Simulation summary

[PBEsol] orthorhombic AlGaPSb [P2221]: cell volume = 194.5 Å³, number of formula units Z = 2, volume per atom = 24.31 Å³
[PBEsol] hexagonal PbAl2Mn [P63/mmc]: cell volume = 136.6 Å³, number of formula units Z = 2, volume per atom = 17.08 Å³
[PET-MAD-S 1.6 (machine-learned potential)] rutile HfO2 [P42/mnm]: cell volume = 75.16 Å³, number of atoms in the cell = 6
[r²SCAN+rVV10] scheelite-type WBaO4: cell volume = 396.3 Å³, number of atoms in the cell = 24
[r²SCAN] hexagonal Ba8AgZn7C8O24F16 [P-6]: cell volume = 807.0 Å³, number of atoms in the cell = 64
[r²SCAN+rVV10] PbYCuTe3 [Cmcm]: cell volume = 689.8 Å³, number of formula units Z = 4
[r²SCAN] tetragonal WTi4N5 [I4/mmm]: cell volume (Z = 2) = 193.2 Å³
[PBE+D3(BJ)] SrPbBr2I2 [C2/m]: cell volume (12 atoms) = 489.8 Å³, volume per atom = 40.81 Å³